First-principles data

When PtNiMn2Sb2 (space group #160) is calculated with r2SCAN meta-GGA, the Bader volume averaged over Mn sites is 12.8 Å³, the Bader volume averaged over Ni sites is 14.8 Å³, the Bader volume averaged over Pt sites is 23.4 Å³ and the Bader volume averaged over Sb sites is 23.6 Å³.